Simulation summary

Ru2MgBa3O9 (No. 194) by r²SCAN → average partial charge on barium by Bader partitioning 1.61 e, average partial charge on magnesium by Bader partitioning 1.77 e, average partial charge on ruthenium by Bader partitioning 2.02 e, average partial charge on oxygen by Bader partitioning -1.18 e